Task: estimate the r2SCAN meta-GGA result for ZrTiAg (P4/nmm, no. 129).
Answer: volume 19 Å³/atom

Q: What does r2SCAN meta-GGA give for Tm2Pd2In (P4/mbm)?
A: The volume is 21 Å³/atom.

Task: estimate the r2SCAN meta-GGA result for a random alloy of SnSi (3.3% Si) (Fd-3m, no. 227).
Answer: volume 35 Å³/atom

Task: estimate the HSE06 hybrid DFT result for BaSrPt2Ge6 (Amm2).
Answer: volume 21 Å³/atom

Task: estimate the r2SCAN+D3(BJ) result for C2H6IP (Pbca, no. 61).
Answer: volume 14 Å³/atom

Q: What does MACE-MPA-0 (machine-learned potential) give for CaMgAg2Zn (F222, no. 22)?
A: The volume is 22 Å³/atom.

Q: What does r2SCAN+D3(BJ)-ATM give for Zr2SSe2Te (Cm) (-1% uniaxial strain along [010])?
A: The volume is 27 Å³/atom.

Q: What does r2SCAN meta-GGA give for YOS (Cmce, no. 64)?
A: The volume is 17 Å³/atom.

Q: What does r2SCAN meta-GGA give for Sc2Hf2Sn2N (I4/mmm, no. 139)?
A: The volume is 20 Å³/atom.

Task: estimate the r2SCAN+rVV10 result for K3Ca2NpSe6 (C2/m).
Answer: volume 29 Å³/atom

Q: What does r2SCAN meta-GGA give for LiGa4GeO8 (R3m, no. 160)?
A: The volume is 10 Å³/atom.

Task: estimate the r2SCAN+rVV10 result for Ba2PrInSe5 (Cmc2_1, no. 36).
Answer: volume 31 Å³/atom

Q: What does PET-MAD-S 1.6 (machine-learned potential) give for Ta3C2P (P6_3/mmc, no. 194)?
A: The volume is 13 Å³/atom.

Q: What does r2SCAN meta-GGA give for Ba3Bi2MgO9 (P-3m1, no. 164)?
A: The volume is 15 Å³/atom.

Q: What does r2SCAN meta-GGA give for V4ZnC2As (P-6m2) (-0.75% uniaxial strain along [11-20])?
A: The volume is 12 Å³/atom.

Q: What does r2SCAN meta-GGA give for AgZn8Ga2 (C2/m)?
A: The volume is 15 Å³/atom.

Q: What does OFR2 give for gamma-TiAl?
A: The volume is 16 Å³/atom.

Q: What does r2SCAN+rVV10 give for MoTeSe (Pnma, no. 62)?
A: The volume is 24 Å³/atom.

Q: What does DFT (PBEsol) give for V2CrSi6 (C222) (+2% biaxial strain in the (100) plane)?
A: The volume is 13 Å³/atom.

Q: What does r2SCAN meta-GGA give for Ca2AgGa2 (P4/mbm, no. 127)?
A: The volume is 23 Å³/atom.

Q: What does r2SCAN+U give for Li6BaHf2Ti6O20 (R-3, no. 148)?
A: The volume is 11 Å³/atom.

Q: What does r2SCAN+D4 give for SrMg2TeO6 (R-3, no. 148) (at 10 gigapascals)?
A: The volume is 12 Å³/atom.

Q: What does r2SCAN meta-GGA give for YSc2Rh4Zn (R-3m, no. 166)?
A: The volume is 16 Å³/atom.

Task: estimate the r2SCAN meta-GGA result for SrIn2WTe6 (P1).
Answer: volume 36 Å³/atom